compound; symmetry; theory; phonon energy at which the cumulative resistivity at 77 K reaches 50% of its total [meV]
CoLaSi₃; #107; r2SCAN meta-GGA; 19
Pd20Te7; R-3; DFT (PBEsol); 6.9
Mo3B2; P4/mbm; r2SCAN meta-GGA; 22
AgTi3S6; P-31c; r2SCAN meta-GGA; 13
Al₁₂W; #204; r2SCAN meta-GGA; 19
BC₃Lu₃; #63; r2SCAN meta-GGA; 14
PtSi₃Sr; #107; r2SCAN meta-GGA; 15
π-Al₉FeMg₃Si₅; -; r2SCAN meta-GGA; 14
PdSn₃Sr; #107; PBEsol + SOC; 8.4
Ti₃W; #63; PBEsol + SOC; 11